Computed values

With r2SCAN+rVV10, we obtain for Pm-3m YAg(100) on I41md NbP(001) a shortest distance across of 3.01 Å.
Calculations on hexagonal Ti (0001) deposited on tetragonal ZrO2 (100), lattice match 4 with r2SCAN+rVV10 yield a shortest distance across of 1.95 Å and an interface dipole of 2.87 eV.
With r2SCAN+rVV10, we obtain for orthorhombic YGe (001) deposited on PbFCl-type CaHBr (001) a shortest distance across of 3.20 Å and an interface dipole of 0.45 eV.
With r2SCAN+rVV10, we obtain for fcc Pb (111) deposited on rhombohedral InSe (0001) a shortest distance across of 3.44 Å and an interface dipole of -0.501 eV.